Computed values

tetragonal ReSi$_2$ was studied in r2SCAN meta-GGA, where its net magnetic moment equals 0.00 μB per formula unit. Within r2SCAN meta-GGA, Ca$_2$Al$_3$Si$_5$ in #6 is found to have a net magnetic moment of 0.00 μB per formula unit. Within DFT (PBEsol), PuRu$_3$B$_2$ in #191 is found to have a net magnetic moment of 4.11 μB per formula unit. GaUCl5 in C2/c was studied in r2SCAN+U, where its net magnetic moment equals 2.00 μB per formula unit. orthorhombic InS in #58 was studied in HSE06+D3, where its net magnetic moment equals 0.00 μB per formula unit. Within r2SCAN+rVV10, Sn$_2$Ge$_2$Sb$_5$ in #160 is found to have a net magnetic moment of 0.00 μB per formula unit. Within r2SCAN+rVV10, InGa3Se4 in P63mc is found to have a net magnetic moment of 0.00 μB per formula unit. Cs$_6$Ga$_4$W$_3$Mo$_3$Te$_{14}$ in #8 was studied in r2SCAN+rVV10, where its net magnetic moment equals 0.00 μB per formula unit. FePdF$_6$ in #148 was studied in DFT (PBEsol), where its net magnetic moment equals 4.0 μB per formula unit. FeCrGaO$_4$ in #74 was studied in r2SCAN meta-GGA (remark: other calculations of this phase find no net moment), where its net magnetic moment equals 1.00 μB per formula unit. Within r2SCAN meta-GGA, BaSnI in #166 is found to have a net magnetic moment of 0.00 μB per formula unit. NiPd in R-3m was studied in r2SCAN meta-GGA, where its net magnetic moment equals 1.11 μB per formula unit. MnCo$_8$ in #139 was studied in DFT (PBEsol), where its net magnetic moment equals 15.40 μB per formula unit. Eu$_3$SiO in #221 was studied in r2SCAN meta-GGA, where its net magnetic moment equals 21.01 μB per formula unit. Within r2SCAN+rVV10, RbMgAs in #129 is found to have a net magnetic moment of 0.00 μB per formula unit. Y$_2$Cu$_2$O$_5$ in #141 was studied in r2SCAN meta-GGA, where its net magnetic moment equals 0.00 μB per formula unit.